Computed values

antifluorite K2O
functional: HSEsol
volume of the unit cell: 249.5 Å³
number of atoms in the cell: 12

InNbNi2 [Fm-3m]
functional: r²SCAN
volume of the unit cell: 231.4 Å³
number of formula units Z: 4

Ru3ThB2 [P6/mmm]
functional: r²SCAN
volume of the unit cell: 81.00 Å³
number of formula units Z: 1

Ca2RhGeSn [C2/m]
functional: PBEsol
volume of the unit cell (Z = 4): 456.7 Å³